DFT results

GaCo$_{2}$Pr$_{2}$C (Immm, No. 71) | DFT-r2SCAN | cell volume (12 atoms): 222.5 Å³
U$_{3}$PtCs$_{2}$O$_{12}$ (R$\bar{3}$m, No. 166) | DFT-r2SCAN | cell volume (hexagonal axes, Z = 3): 973.1 Å³
PtPd$_{3}$Fe$_{4}$ (C222, No. 21) | SevenNet-l3i5 (machine-learned potential) | cell volume V: 221.5 Å³ | number of atoms in the cell: 16
ThZnGa (Immm) | r²SCAN+rVV10 | cell volume V: 262.0 Å³ | number of formula units Z: 4 | volume per atom: 21.83 Å³
Sr4HfTiZr2O12 (P4/m) | PBEsol+U | cell volume V: 265.4 Å³ | number of formula units Z: 1 | volume per atom: 13.27 Å³
ReTa$_{2}$S$_{5}$Se (Cm, No. 8) | r²SCAN+D3(BJ) | unit cell volume (18 atoms): 341.6 Å³
TiZrSe$_{4}$ (P2/m, No. 10) | DFT (LDA) | unit cell volume: 131.2 Å³ | number of formula units Z: 1 | volume per atom: 21.87 Å³
Ag$_{4}$AlCa (F$\bar{4}$3m, No. 216) | rSCAN | unit-cell volume (Z = 4): 475.6 Å³